BiAuS2 (Cm, no. 8) was studied in r2SCAN+rVV10, where its E_f equals -0.24 eV per atom.